Calculated properties

triclinic C16H14N2NiO5 (space group No. 2) was studied in r2SCAN+rVV10, where its n(C 2p) per atom summed over filled states equals 2.5, its centroid of the occupied C 2p PDOS (E_VBM = 0) equals -5.55 eV, its n(O 2p) per atom summed over filled states equals 4.8 and its centroid of the occupied O 2p PDOS (E_VBM = 0) equals -3.97 eV.
cubic Co8N (space group No. 225) was studied in r2SCAN + SOC, where its μ_orb of N (spins ∥ a) equals -0.003 Bohr magnetons.
cubic Cu6CoO8 (space group No. 225) was studied in r2SCAN+U, where its E_f equals -0.9 eV atom⁻¹.
trigonal Be4AlC2N (space group No. 156) was studied in HSE06, where its computed minimum direct band gap equals 4.11 eV.